Computed values

monoclinic K3AcNp2Te6 in #12; DFT-HSE06; calculated lowest direct bandgap 2.09 eV
K2Na(NH2)3 in P42/m; DFT-r2SCAN; calculated lowest direct bandgap 2.69 eV